crystal, symmetry, method, result
NbTi6Mo, P4/mmm, r2SCAN meta-GGA, density of states N(E) averaged over approximately E_F ± 0.2 eV 1.914 states/eV per atom
MoNbCrO₆, C2/c, r2SCAN+U, chromium site moment 2.42 μB; niobium site moment 0.06 μB; molybdenum site moment 1.18 μB
Cu₂GdLaO₂Se₂, P4mm, r2SCAN meta-GGA, average volume per atom 17 Å^3/atom
SbPO₂F₆(013) surface, P1̄, r2SCAN+rVV10, γ_surf 0.1 J/m2
Zr₃BiN₂, P6₃/mmc, r2SCAN meta-GGA, average volume per atom 16 Å^3/atom
NpRb₂I₂Cl₄, I4/mmm, r2SCAN+U, abs(C_Q) for I 205 MHz; highest pure quadrupole resonance frequency of iodine 61.4 MHz; Cl-site V_zz 2.88 ×10²¹ V/m²; EFG asymmetry parameter η at the Cl site 0.28; abs(C_Q) for Cl 5.69 MHz; highest pure quadrupole resonance frequency of chlorine 2.88 MHz
Mn₃LuB₂, P6/mmm, "phonons alone in PBEsol, with the spins held in order, at 300 K", phonon-limited electron mean free path at room temperature 5.7 nm; phonon-limited electrical resistivity at room temperature 31.04 μΩ cm
IrInO₄, P2₁/c, r2SCAN meta-GGA, total magnetic moment per atom 0.0 Bohr magnetons per atom